{"formula": "C₁₂H₉I₂N₃Pb", "sg": "Cc", "xc": "r2SCAN+rVV10", "principal component of the electric field gradient at the lead site [×10²¹ V/m²]": 11.4, "ηQ(Pb)": 0.55}
{"formula": "Y₃Zn₂Al", "sg": "P3̄m1", "xc": "r2SCAN meta-GGA", "intensity reflection coefficient at 450 nm [%]": 53, "intensity reflection coefficient at 550 nm [%]": 54, "intensity reflection coefficient at 633 nm [%]": 52, "intensity reflection coefficient at 650 nm [%]": 53}
{"formula": "Pt4Cu2ZnAl", "sg": "Cmmm", "xc": "r2SCAN meta-GGA", "density [g/cm³]": 15.08, "formation energy with respect to competing phases [meV per atom]": -8, "cohesive energy [eV per atom]": 5.04, "DOS(EF) [per eV per atom]": 0.28}
{"formula": "Cs2CdNiF6", "sg": "Fm-3m", "xc": "HSE06 hybrid DFT", "calculated band gap Eg [eV]": 5.6}
{"formula": "ordered PbCdSe₀.₅Te₁.₅", "sg": "Pmm2", "xc": "PET-MAD-S 1.6 (machine-learned potential)", "atomic volume [Å³/atom]": 30}
{"formula": "RbKPdBr₄", "sg": "Pmmm", "case": "+1.12% shear strain between [001] and [100]", "xc": "PET-OMAD-S+D3(BJ) (machine-learned potential)", "energy relative to the unstrained structure [meV per atom]": 0.138, "shear stress [GPa]": 0.120}
{"formula": "Lu2(CN2)3", "sg": "R-3c", "xc": "r2SCAN meta-GGA", "ε(0)": 8}
{"formula": "henmilite (Ca₂Cu[B(OH)₄]₂(OH)₄)", "xc": "HSE06 hybrid DFT", "calculated band gap Eg [eV]": 4.4}
{"formula": "Mg₃WN₄", "sg": "Pmn2₁", "xc": "r2SCAN, of the electrons alone, at long wavelengths", "birefringence": 0.078, "refractive index": 2.137}
{"formula": "CaMnRuSi2", "sg": "I-4m2", "xc": "GGA-PBEsol", "wavenumber of the lowest-lying optical phonon at the Brillouin zone centre (negative if imaginary) [cm-1]": 166.1}
{"formula": "MoCr", "sg": "Pm3̄m", "xc": "r2SCAN + spin-orbit coupling", "Mo orbital moment for magnetization along the a axis [μ_B]": -0.007}
{"formula": "melt-quenched amorphous lanthanum-silicon-oxygen (18.2 at.% La, 18.2 at.% Si and 63.6 at.% O)", "case": "copper-for-silicon substitution (Cu(Si)), mean over sites", "xc": "HSE06 hybrid DFT", "remark": "this method missed its lab check; a learned potential made the glass", "unrelaxed charge transition level from E_VBM, -2 → -3 in the -2 geometry [eV]": 5.35, "vertical charge transition level below the CBM, charge -2 to -3 [eV]": 0.49, "unrelaxed charge transition level from E_VBM, -3 → -2 in the -3 geometry [eV]": 2.24, "vertical charge transition level below the CBM, charge -3 to -2 [eV]": 3.60}
{"formula": "Nb₂O₅(111)/Mg(0001) interface", "xc": "r2SCAN+rVV10", "remark": "this method failed its lab check", "ideal work of separation [J/m²]": 1.28, "work of adhesion Wad (at most 2γ_metal) [J/m²]": 1.28, "θc [deg]": 21}
{"formula": "melt-quenched amorphous As–Sb–Se (5 at.% As, 60 at.% Sb and 35 at.% Se)", "xc": "r2SCAN+rVV10", "remark": "a learned potential made the glass", "density [g/cm³]": 5.72}
{"formula": "C40 CrSi2", "sg": "P6222", "case": "interstitial H", "xc": "r2SCAN with HSE06 band edges", "no. of unpaired e⁻ (charge +1)": 0.00, "no. of unpaired e⁻ (charge 0)": 1}
{"formula": "YCuSbO", "sg": "P4/nmm", "xc": "r2SCAN meta-GGA", "reflection dip wavelength λ_dip [nm]": 600, "R at the reflectance dip [%]": 12}
{"formula": "Sr2CrNbO6", "sg": "Fm-3m", "xc": "r2SCAN+U", "ratio of bulk to shear moduli (K/G)": 1.61, "vl [km s⁻¹]": 7.65, "shear wave velocity [km s⁻¹]": 4.46, "Debye velocity [km s⁻¹]": 4.95, "T_Debye [K]": 638, "κ_min [W/m·K]": 1.7}
{"formula": "Ba₂NF", "sg": "I4₁/amd", "xc": "r2SCAN meta-GGA", "energy separation between the two highest valence bands [eV]": 0.00}
{"formula": "Zn3AgCu2", "sg": "P4/mmm", "xc": "HSE06 hybrid DFT", "remark": "doubtful: it relaxed to a cell whose proportions differ from the given one's by over 8%", "formation energy from the elements [eV per atom]": -0.1}
{"formula": "Cu2BiO3", "sg": "P21/c", "xc": "AM05", "remark": "doubtful: it includes the strain energy of another functional's geometry", "formation energy from the elements [eV per atom]": -0.7}
{"formula": "La₃Pd₂ZnIn₃", "sg": "P6̄2m", "xc": "r2SCAN meta-GGA", "plasma frequency ωp [eV]": 2.67, "rms Fermi velocity ⟨v_F²⟩^(1/2) [×10⁵ m/s]": 3.76, "interconnect figure of merit ρλ [×10⁻¹⁶ Ω m²]": 28.6, "minimum plasma frequency [eV]": 2.03, "largest intraband plasma frequency [eV]": 3.64, "ρ0λ along the best axis [×10⁻¹⁶ Ω m²]": 17.2}
{"formula": "FeRuIrGe", "sg": "F4̄3m", "xc": "r2SCAN meta-GGA", "CIELAB lightness": 78, "CIELAB red-green coordinate a*": 2, "CIELAB b*": -2, "C*ab": 2}
{"formula": "ZnHfN₂", "sg": "I4₁/amd", "xc": "PET-OMat-S (machine-learned potential)", "wavenumber of the lowest-lying optical phonon at the Brillouin zone centre (negative if imaginary) [cm-1]": -80.50}
{"formula": "cobalt monoboride", "sg": "Pnma", "xc": "GGA-PBEsol", "remark": "without LO-TO splitting", "maximum zone-center phonon frequency (no LO-TO splitting) [cm-1]": 721}